compound & symmetry & theory & result \\
\hline
Sr2FeSeO6 & Fm-3m & PET-OMat-S (machine-learned potential) & unit cell volume (40 atoms) 487.0 Å³ \\
Ta4Cr & R-3m & r2SCAN meta-GGA & unit cell volume (hexagonal axes) 250.9 Å³; number of atoms in the cell 15 \\
In3NaP2Se2 & No. 115 & MACE-MPA-0 (machine-learned potential) & unit cell volume 232.0 Å³; number of atoms in the cell 8; volume per atom 29.00 Å³ \\
Pt & R-3m & HSE06 hybrid DFT & unit cell volume (hexagonal axes) 137.1 Å³; number of atoms in the cell 9 \\
CdPb3Se4 & No. 166 & GFN1-xTB (tight binding) & unit cell volume (hexagonal axes, Z = 3) 616.5 Å³ \\
Ca2Na2Si5O13 & No. 2 & r2SCAN meta-GGA & unit cell volume 555.7 Å³; number of atoms in the cell 44; volume per atom 12.63 Å³ \\
cubic perovskite cesium lead tribromide & - & PET-OMat-S (machine-learned potential) & unit cell volume (5 atoms) 216.7 Å³ \\
Pt5Co4 & No. 139 & r2SCAN meta-GGA & unit cell volume 245.2 Å³; number of atoms in the cell 18; volume per atom 13.62 Å³ \\
InAg2Ba2 & No. 12 & r2SCAN meta-GGA & unit cell volume 661.0 Å³; number of atoms in the cell 20; volume per atom 33.05 Å³ \\
Nb4TaN5 & No. 38 & DFT (PBEsol) & unit cell volume 213.1 Å³; number of formula units Z 2 \\
TiGeSi4N8 & F-43m & DFT (PBE) & unit cell volume 517.5 Å³; number of formula units Z 4; volume per atom 9.241 Å³ \\
Al4MnSc & No. 139 & r2SCAN meta-GGA & unit cell volume 384.0 Å³; number of formula units Z 4 \\
Ga3InAs3Sb & No. 25 & DFT (PBE) & unit cell volume 213.1 Å³; number of formula units Z 1 \\
Ca4PbBa3Te8 & No. 139 & DFT (PBEsol) & unit cell volume (Z = 2) 1151 Å³; volume per atom 35.96 Å³ \\
Cd5STe4 & I4/mmm & PET-OMat-S (machine-learned potential) & unit cell volume 551.2 Å³; number of formula units Z 2 \\
CoFe2Ni9 & P4/mmm & MACE-MPA-0 (machine-learned potential) & unit cell volume (12 atoms) 133.2 Å³ \\